Within r²SCAN+SOC, positive charge carriers (holes) in Cs3As5O9 (P31m, trigonal) is found to have a thermoelectric power at 600 K and a carrier density of 1e+18 cm⁻³ of 765 μV K⁻¹, a thermoelectric power at 600 K and a carrier density of 1e+19 cm⁻³ of 566 μV K⁻¹, a thermoelectric power at 600 K and a carrier density of 1e+20 cm⁻³ of 368 μV K⁻¹ and a thermoelectric power at 600 K and a carrier density of 1e+21 cm⁻³ of 166 μV K⁻¹. Positive charge carriers (holes) in ordered In0.5Ga2.5As2 (R3m, rhombohedral) was studied in r²SCAN+SOC (remark: The undoped crystal's own electrons and holes change the coefficient by 10 μV/K or more up to 10²⁰ per cm³ at 300 K, up to 10²⁰ at 600 K and up to 10²⁰ at 900 K, and the second set's often at heavier doping and lower temperature too. Those values, of which some even have their sign reversed, hang on the overlap, and on giving electrons and holes the same relaxation time. r2SCAN can close a real gap. HSE06 gives these bands no gap), where its thermoelectric power at 600 K and a carrier density of 1e+20 cm⁻³ equals -6 μV K⁻¹. An arsenic-on-indium antisite defect in InAsSe3 (Cmc2_1, orthorhombic) (defect formation energy minimized over growth conditions) was studied in r²SCAN+rVV10 with HSE06 band edges (remark: further charges may be stable), where its formation energy at the VBM for charge state 0 equals 0.26 eV. Electrons in Ag3PSe4 (Pmn21) was studied in r²SCAN+SOC (remark: The undoped crystal's own electrons and holes change the coefficient by 10 μV/K or more up to 10¹⁸ per cm³ at 900 K, and the second set's often at heavier doping and lower temperature too. Those values hang on the gap, and on giving electrons and holes the same relaxation time. r2SCAN usually makes a gap too narrow. HSE06 gives these bands a gap of 1.40 eV), where its thermoelectric power at 300 K and a carrier density of 1e+18 cm⁻³ equals -280 μV K⁻¹, its thermoelectric power at 300 K and a carrier density of 1e+19 cm⁻³ equals -112 μV K⁻¹ and its thermoelectric power at 300 K and a carrier density of 1e+20 cm⁻³ equals -34 μV K⁻¹. K4NaPu3O12 (Im-3m, cubic) was studied in DFT (r2SCAN), where its electron DOS mass mde equals 1.4 m₀, its effective density of states at the conduction band edge at 300 K equals 4.3e+19 cm⁻³, its energy separation to the next conduction band of the same spin equals 0.49 eV, its absolute energy difference between the majority- and minority-spin conduction band edges equals 0.33 eV, its mh* equals 5.4 m₀ and its hole density-of-states effective mass equals 3.7 m₀. Within r²SCAN+U, CaAg2CrF8 (P2/m, monoclinic) is found to have a mean Bader atomic volume of silver of 17.3 Å³, a mean Bader atomic volume of calcium of 12.3 Å³, a mean Bader atomic volume of chromium of 7.5 Å³ and a mean Bader atomic volume of fluorine of 14.4 Å³. Within DFT (r2SCAN), a (001) slab of Sr2Rh4PtB4 (Fmmm, orthorhombic) (Rh2Pt-terminated, with 2 B beneath) is found to have a WF of 4.39 eV. Cs6AgAu3I2 (I4mm, tetragonal) was studied in DFT (LDA) (remark: doubtful: it includes the strain energy of another functional's geometry), where its mixing enthalpy with respect to P4/mmm Cs3Au2I and P4/mmm Cs3Ag2I equals 0.889 meV per atom.